1. hexagonal ErCuPb in #186, p-type carriers: r²SCAN + SOC (remark: The undoped crystal's own electrons and holes change the coefficient by 10 μV/K or more up to 10²⁰ per cm³ at 300 K, up to 10²¹ at 600 K and up to 10²¹ at 900 K, and the second set's often at heavier doping and lower temperature too. Those values, of which some even have their sign reversed, hang on the overlap, and on giving electrons and holes the same relaxation time. r2SCAN can close a real gap. In the DFT code and without spin-orbit coupling, HSE06 gives these bands no gap) thermopower at 300 K for a doping level of 1e+18 cm⁻³ -14 uV/K, thermopower at 300 K for a doping level of 1e+19 cm⁻³ -14 uV/K, thermopower at 300 K for a doping level of 1e+20 cm⁻³ -15 uV/K, thermopower at 300 K for a doping level of 1e+21 cm⁻³ 5 uV/K
2. ZrOTe in P4/nmm, electrons: HSE06 + SOC thermopower at 300 K for a doping level of 1e+18 cm⁻³ -639 uV/K, thermopower at 300 K for a doping level of 1e+19 cm⁻³ -441 uV/K, thermopower at 300 K for a doping level of 1e+20 cm⁻³ -249 uV/K, thermopower at 300 K for a doping level of 1e+21 cm⁻³ -94 uV/K
3. tetragonal ordered Mg0.5Hg0.5Te in #115, mobile electrons: r²SCAN + SOC thermopower at 300 K for a doping level of 1e+18 cm⁻³ -209 uV/K, thermopower at 300 K for a doping level of 1e+19 cm⁻³ -71 uV/K, thermopower at 300 K for a doping level of 1e+20 cm⁻³ -46 uV/K
4. hexagonal ScAl3C3 in #194, p-type carriers: r²SCAN + SOC (remark: The undoped crystal's own electrons and holes change the coefficient by 10 μV/K or more up to 10¹⁹ per cm³ at 600 K and up to 10²⁰ at 900 K, and the second set's often at heavier doping and lower temperature too. Those values, of which some even have their sign reversed, hang on the gap, and on giving electrons and holes the same relaxation time. r2SCAN usually makes a gap too narrow. HSE06 gives these bands a gap of 0.74 eV) thermopower at 300 K for a doping level of 1e+18 cm⁻³ 409 uV/K, thermopower at 300 K for a doping level of 1e+19 cm⁻³ 223 uV/K, thermopower at 300 K for a doping level of 1e+20 cm⁻³ 75 uV/K
5. tetragonal Tl2CdSnTe4 in #121, p-type carriers: HSE06 + SOC thermopower at 300 K for a doping level of 1e+18 cm⁻³ 398 uV/K, thermopower at 300 K for a doping level of 1e+19 cm⁻³ 207 uV/K, thermopower at 300 K for a doping level of 1e+20 cm⁻³ 63 uV/K
6. Cd2SiO4 in Fddd, holes: r²SCAN + SOC thermopower at 300 K for a doping level of 1e+18 cm⁻³ 708 uV/K, thermopower at 300 K for a doping level of 1e+19 cm⁻³ 511 uV/K, thermopower at 300 K for a doping level of 1e+20 cm⁻³ 323 uV/K, thermopower at 300 K for a doping level of 1e+21 cm⁻³ 180 uV/K
7. cubic Si3As4 in #215, p-type carriers: r²SCAN + SOC (remark: The undoped crystal's own electrons and holes change the coefficient by 10 μV/K or more up to 10¹⁸ per cm³ at 600 K and up to 10¹⁹ at 900 K, and the second set's often at heavier doping and lower temperature too. Those values hang on the gap, and on giving electrons and holes the same relaxation time. r2SCAN usually makes a gap too narrow. HSE06 gives these bands a gap of 0.92 eV) thermopower at 300 K for a doping level of 1e+18 cm⁻³ 626 uV/K, thermopower at 300 K for a doping level of 1e+19 cm⁻³ 428 uV/K, thermopower at 300 K for a doping level of 1e+20 cm⁻³ 234 uV/K, thermopower at 300 K for a doping level of 1e+21 cm⁻³ 71 uV/K
8. beta-Ag2MoO4, p-type carriers: r²SCAN + SOC thermopower at 300 K for a doping level of 1e+18 cm⁻³ 660 uV/K, thermopower at 300 K for a doping level of 1e+19 cm⁻³ 463 uV/K, thermopower at 300 K for a doping level of 1e+20 cm⁻³ 277 uV/K, thermopower at 300 K for a doping level of 1e+21 cm⁻³ 147 uV/K
9. trigonal Ag2Hf(PO4)2 in #147, mobile electrons: r²SCAN + SOC thermopower at 300 K for a doping level of 1e+18 cm⁻³ -428 uV/K, thermopower at 300 K for a doping level of 1e+19 cm⁻³ -236 uV/K, thermopower at 300 K for a doping level of 1e+20 cm⁻³ -82 uV/K, thermopower at 300 K for a doping level of 1e+21 cm⁻³ -17 uV/K
10. rhombohedral ZnZrO3 in #167, mobile electrons: r²SCAN + SOC thermopower at 300 K for a doping level of 1e+18 cm⁻³ -406 uV/K, thermopower at 300 K for a doping level of 1e+19 cm⁻³ -215 uV/K, thermopower at 300 K for a doping level of 1e+20 cm⁻³ -70 uV/K, thermopower at 300 K for a doping level of 1e+21 cm⁻³ -44 uV/K
11. chalcopyrite LiInSe2, p-type carriers: r²SCAN + SOC thermopower at 300 K for a doping level of 1e+18 cm⁻³ 524 uV/K, thermopower at 300 K for a doping level of 1e+19 cm⁻³ 332 uV/K, thermopower at 300 K for a doping level of 1e+20 cm⁻³ 168 uV/K, thermopower at 300 K for a doping level of 1e+21 cm⁻³ 57 uV/K
12. hexagonal CaCdPb in #189, p-type carriers: HSE06 + SOC thermopower at 300 K for a doping level of 1e+18 cm⁻³ -29 uV/K, thermopower at 300 K for a doping level of 1e+19 cm⁻³ -29 uV/K, thermopower at 300 K for a doping level of 1e+20 cm⁻³ -32 uV/K, thermopower at 300 K for a doping level of 1e+21 cm⁻³ 8 uV/K